First-principles data

Compound & Space group & Theory & Result \\
\hline
GaTcGe & I4/mmm & DFT-r2SCAN & unit cell volume 191.5 Å³; number of formula units Z 4 \\
AsTeO4Br & Pnma & r2SCAN+rVV10 & unit cell volume (Z = 4) 484.1 Å³ \\
GaAl2PAs2 & Imm2 & MACE-MPA-0+D3(BJ) (machine-learned potential) & unit cell volume (Z = 2) 262.8 Å³; volume per atom 21.90 Å³ \\
ZnIr$_{2}$Mg$_{3}$Si$_{2}$ & Cm & DFT-PBEsol & unit cell volume 254.7 Å³; number of atoms in the cell 16 \\